DFT results

Zr2WCr2Mo (space group C2/m); rVV10; D(E) averaged from about 0.2 eV below to about 0.2 eV above EF: 0.609 states/eV per atom